- potassium hexachloromanganate(IV) (K₂MnCl₆) [Fm3̄m, No. 225]: PBEsol unit-cell volume 880.4 Å³, number of formula units Z 4
- C₉H₈N₂O₇S [P1̄, No. 2]: r2SCAN+rVV10 unit-cell volume 504.9 Å³, number of formula units Z 2
- Li₂ThCl₈ [C2/m, No. 12]: r2SCAN+rVV10 unit-cell volume (Z = 2) 641.7 Å³, volume per atom 29.17 Å³
- Cs₂RbPdO₂ [Pnnm, No. 58]: r2SCAN+rVV10 unit-cell volume 319.2 Å³, number of atoms in the cell 12, volume per atom 26.60 Å³
- Ta₄Ga₂CN [P3̄m1, No. 164]: TPSS unit-cell volume 111.5 Å³, number of atoms in the cell 8
- Ba₂ZnSi₂O₇ [C2/c, No. 15]: r2SCAN unit-cell volume 714.7 Å³, number of atoms in the cell 48
- TaBeB [P6₃/mmc, No. 194]: r2SCAN unit-cell volume (Z = 2) 59.22 Å³
- GaAlP2 [P-4m2]: GFN1-xTB (tight binding) unit-cell volume 87.64 Å³, number of formula units Z 1
- Zr₅TiN₆ [P3̄m1, No. 164]: r2SCAN unit-cell volume 139.7 Å³, number of formula units Z 1, volume per atom 11.64 Å³
- NaCu₂NbS₄ [Ama2, No. 40]: r2SCAN+rVV10 unit-cell volume (Z = 4) 722.6 Å³, volume per atom 22.58 Å³
- Na₃Ag₂F₅ [R3̄m, No. 166]: revPBE+D3(BJ) unit-cell volume (hexagonal axes, 30 atoms) 411.0 Å³, volume per atom 13.70 Å³
- Tl₂NiFeF₆ [I4/mmm, No. 139]: r2SCAN+U unit-cell volume 282.8 Å³, number of atoms in the cell 20
- SrAg2Pb2 [P4/nmm]: OFR2 unit-cell volume 267.9 Å³, number of atoms in the cell 10
- ordered Cd₀.₅Zn₀.₅Te [R3m, No. 160]: PET-OMAD-S (machine-learned potential) unit-cell volume (hexagonal axes, 12 atoms) 372.9 Å³
- Li₂SrTiO₄ [P6₃cm, No. 185]: HSE06 unit-cell volume 620.6 Å³, number of atoms in the cell 48
- CaNi₂PaO₆ [P2₁, No. 4]: r2SCAN+U unit-cell volume (20 atoms) 254.0 Å³